DFT results

formula	symmetry	system	theory	result
Li2MoTe4	I-42m	at 3 GPa	rev-vdW-DF2	volume 27.5 Å³/atom
orthorhombic GaEr3S6	Cmc21	-	DFT-r2SCAN	field gradient Vzz (Ga) -2.80 ×10²¹ V/m²; field gradient's asymmetry (Ga) 0.86; quadrupole coupling size (Ga) 11.6 MHz; highest NQR line (Ga) 6.47 MHz
Sr2AcRuO6	P21/c	-	DFT-r2SCAN	electrons per atom (filled shells, Ac 6d) 1.2; band centre from the valence band top (filled shells, Ac 6d) -2.71 eV; electrons per atom (filled shells, Ac 5f) 0.5; band centre from the valence band top (filled shells, Ac 5f) -2.05 eV; electrons per atom (filled shells, Ru 4d) 5.5; band centre from the valence band top (filled shells, Ru 4d) -3.89 eV
cubic RuVAs(111) surface	F-43m	terminated by V over Ru	DFT-r2SCAN	work function 3.80 eV